Calculated properties

Formula; Symmetry; System; Functional; Result
Ca3NiIn3Sn2; P-62m; -; r²SCAN; "avg. Bader vol. (Ca) 14.8 Å3; avg. Bader vol. (Ni) 21.2 Å3; avg. Bader vol. (In) 27.3 Å3; avg. Bader vol. (Sn) 37.6 Å3"
Ga3Ge2NiY3; P-62m, No. 189; -; r²SCAN; compression modulus 89 GPa
Ag2AsCuS4(101) surface; I-4, No. 82; a half layer of Ag termination above S and Cu, from the bulk band edges; HSE; E_vac − E_CBM 4.45 eV
SSe3Te2Ti3; P3m1, No. 156; -; DFT-LDA; density of electronic states g(E) within roughly 0.2 eV on either side of the Fermi level 0.412 states/eV per atom